Formula	Space group	Theory	Result
HgF	#139	DFT-LDA	conventional cell volume 137.0 Å³; number of atoms in the cell 8
Co2ZnSi	#65	r²SCAN+rVV10	cell volume (Z = 2) 85.71 Å³